1. AlPt₈PdCo₄Fe₂ (P4/mmm), (114)-oriented surface: r2SCAN H₂O adsorption energy ΔE_ads in the molecular state from r2SCAN -0.65 eV